First-principles data

1. CrRu5Si4 (P4/mmm, #123): hybrid DFT (HSE06) calculated band gap 0.00 eV
2. CaRhP (P42/mmc, #131): DFT (r2SCAN) calculated band gap 0.00 eV
3. YAc(AsO4)2 (I-4, #82): hybrid DFT (HSE06) calculated band gap 5.87 eV
4. PbBeCrF6 (P1, #1): hybrid DFT (HSE06) calculated band gap 3.92 eV
5. Rb2Li2ZrSe4 (C2/m, #12): hybrid DFT (HSE06) calculated band gap 1.68 eV
6. Na3CuO3 (P42/mnm, #136): hybrid DFT (HSE06) calculated band gap 2.78 eV
7. Hf3SnO8 (P-4m2, #115): hybrid DFT (HSE06) calculated band gap 4.14 eV
8. β-quartz germanium oxide (P6222, #180): hybrid DFT (HSE06) calculated band gap 5.28 eV; vs observed: GeO2 (rutile, P42/mnm): optical gap 5.35 eV (direct-allowed transition)
9. indium dichloride (Pnna, #52): hybrid DFT (HSE06) calculated band gap 3.41 eV
10. Lu2TaNbSe8 (C2, #5): DFT (r2SCAN) (remark: doubtful: the gap is so narrow that the bands may be crossed or inverted) calculated band gap 0.13 eV
11. AgCu5 (Amm2, #38), (010) surface, film 7.9 angstroms in thickness: HISS calculated band gap 0.00 eV
12. NbTe2Br2 (P-1, #2): DD-PBE0 calculated band gap 1.14 eV